Simulation summary

At the DFT (r2SCAN) level, Sr2Pd4SnAs3 (space group P-4m2, No. 115) (remark: metallic, and in good metals electrons carry most of the heat) shows a Pugh's ductility index (B/G) of 3.52, a compressional wave velocity of 4.07 km s⁻¹, a v_t of 1.85 km s⁻¹, a v_m of 2.08 km s⁻¹, a Debye temperature of 226 K and a κ_L,min of 0.57 W/m-K.
According to a dielectric-dependent hybrid + SOC, β-AlIn0.25Ga0.75O3/β-Al0.75Ga1.25O3 on β-Ga2O3(−201) has a conduction band discontinuity ΔE_c (positive if higher in β-Al0.75Ga1.25O3) of -0.074 eV, a calculated band gap E_g of β-AlIn0.25Ga0.75O3 of 5.746 eV and a calculated band gap E_g of β-Al0.75Ga1.25O3 of 5.731 eV.